Computed values

1. SrAu6Ge (R-3m): r2SCAN EFG tensor eigenvalue Vzz for Sr -5.61 ×10²¹ V/m², quadrupole asymmetry parameter for strontium 0.00, magnitude of the Sr quadrupole coupling constant 41.4 MHz, highest nuclear quadrupole resonance frequency of strontium 6.90 MHz, EFG tensor eigenvalue Vzz for Ge 13.9 ×10²¹ V/m², quadrupole asymmetry parameter for germanium 0.00